Task: estimate the r²SCAN+U result for AgAuV2Mo2O12 (space group P2/c).
Answer: unit cell volume 470.5 Å³ and number of formula units Z 2

Task: estimate the r2SCAN meta-GGA result for Ra₂BaWO₆ (space group Fm3̄m).
Answer: unit-cell volume 709.2 Å³ and number of formula units Z 4

Q: What does r2SCAN meta-GGA give for BaMn₃Co₈Si₃P₂ (space group P4/mmm)?
A: The cell volume is 222.9 Å³, the number of atoms in the cell is 17 and the volume per atom is 13.11 Å³.

Task: estimate the r²SCAN+rVV10 result for Ni2TlP2 (space group I4/mmm).
Answer: cell volume V 177.9 Å³, number of atoms in the cell 10 and volume per atom 17.79 Å³

Q: What does DFT (PBEsol) give for titanium orthosilicate (TiSiO₄) (space group I4̄m2)?
A: The cell volume V (12 atoms) is 120.7 Å³.

Q: What does HSE06 hybrid DFT give for AgZnInSe₃ (space group Cm)?
A: The unit cell volume (Z = 2) is 317.8 Å³ and the volume per atom is 26.48 Å³.

Q: What does r2SCAN meta-GGA give for GaAl3Sb4 (space group R3m)?
A: The cell volume V (hexagonal axes) is 703.6 Å³ and the number of atoms in the cell is 24.

Task: estimate the DFT-LDA result for Ba₄SSe₃ (space group Cmmm).
Answer: unit-cell volume 536.3 Å³ and number of formula units Z 2

Q: What does GFN1-xTB (tight binding) give for InGa3P4 (space group R3m)?
A: The volume of the unit cell (hexagonal axes) is 555.5 Å³ and the number of formula units Z is 3.

Q: What does r2SCAN meta-GGA give for SrCrSnAs₂ (space group R3̄m)?
A: The unit cell volume (hexagonal axes) is 768.3 Å³, the number of atoms in the cell is 30 and the volume per atom is 25.61 Å³.

Q: What does r2SCAN meta-GGA give for Al₃Ga₂NP₄ (space group Imm2)?
A: The cell volume V (20 atoms) is 361.9 Å³.

Q: What does LAK give for Ru₃Pt₅Al₈ (space group Pm3̄m)?
A: The cell volume is 224.6 Å³ and the number of atoms in the cell is 16.